DFT results

r2SCAN meta-GGA run on B2CPu in R-3m finished: volume of the unit cell (hexagonal axes, Z = 9) = 413.3 Å³